First-principles data

formula  space group  system  method  remark  result
monoclinic Ni8GaAs2  C2/m, #12  -  r2SCAN meta-GGA  -  imaginary part of the dielectric constant due to interband transitions at 0.5 eV 79; imaginary part of the dielectric constant due to interband transitions at 0.75 eV 41; imaginary part of the dielectric constant due to interband transitions at 1 eV 40; imaginary part of the dielectric constant due to interband transitions at 1.25 eV 35; imaginary part of the dielectric constant due to interband transitions at 1.5 eV 28; imaginary part of the dielectric constant due to interband transitions at 2 eV 19
cubic InCuSb  F-43m, #216  -  PET-OMat-S (machine-learned potential)  -  B_0 61 GPa
orthorhombic Hf3InC  Cmcm, #63  -  r2SCAN meta-GGA  -  Hf 5d electron count per atom (filled states) 2.9; E_F-referenced center of mass of the occupied Hf 5d partial DOS -2.33 eV; In 5s electron count per atom (filled states) 1.1; E_F-referenced center of mass of the occupied In 5s partial DOS -6.26 eV; In 5p electron count per atom (filled states) 2.5; E_F-referenced center of mass of the occupied In 5p partial DOS -2.45 eV
tetragonal Mg2Cd3Se5  I-4m2, #119  In_{Cd} center, 4e (0, 0, 0.2)  DD-RSH-CAM  -  charge-state transition level (0/+) referenced to the VBM 2.89 eV; donor ionization energy (0/+) 0.03 eV
rhombohedral BaF  R-3m, #166  -  r2SCAN meta-GGA  -  imaginary part of the dielectric constant due to interband transitions at 0.5 eV 27; imaginary part of the dielectric constant due to interband transitions at 0.75 eV 17; imaginary part of the dielectric constant due to interband transitions at 1 eV 11; imaginary part of the dielectric constant due to interband transitions at 1.25 eV 9.0; imaginary part of the dielectric constant due to interband transitions at 1.5 eV 8.9; imaginary part of the dielectric constant due to interband transitions at 2 eV 6.0
trigonal In2GaAs2Sb  P3m1, #156  uniaxial [0001] strain of -1.6%  PET-MAD-S 1.6 (machine-learned potential)  -  volume per atom 28.4 Å³/atom
tetragonal Ag8Al  I4/mmm, #139  -  GFN1-xTB (tight binding)  -  volume per atom 18.6 Å³/atom
orthorhombic SrCoGa4  Pmma, #51  (1 0 1) facet, outermost layer Sr, subsurface Ga  r2SCAN meta-GGA  -  workfunction 3.14 eV
trigonal Ge3SSe3Te2  P3m1, #156  biaxial ε_∥ = -2.4%, (0001) plane  rev-vdW-DF2  -  volume per atom 23.1 Å³/atom
rhombohedral La2PtAl6Si4  R-3m, #166  -  r2SCAN meta-GGA  -  second-order elastic constant C11 163 GPa; second-order elastic constant C12 50.7 GPa; second-order elastic constant C13 51.4 GPa; second-order elastic constant C33 156 GPa; second-order elastic constant C44 46.7 GPa; second-order elastic constant C14 13.0 GPa
amorphous Nb71Bi29 oxide  -  -  r2SCAN+rVV10  a learned potential made the glass  average BEC of Bi 4.56 e; average BEC of Nb 5.96 e; average BEC of O -2.52 e
monoclinic CsUCl4  C2/c, #15  -  HSE06 hybrid DFT  -  theoretical band gap 0.87 eV